Compound; Space group; Theory; Remark; Result
ordered Zr0.5Ti0.5O2; R-3m; PBEsol; -; "unit cell volume (hexagonal axes) 179.5 Å³; number of atoms in the cell 18"
Zr2Se3; Immm; r2SCAN+D4; -; "unit cell volume 229.0 Å³; number of formula units Z 2"
Zr5CN4; I4/m; r2SCAN; doubtful; "unit cell volume 245.5 Å³; number of formula units Z 2"
LuScO3; I4/mcm; PBE; -; "unit cell volume 247.5 Å³; number of atoms in the cell 20; volume per atom 12.38 Å³"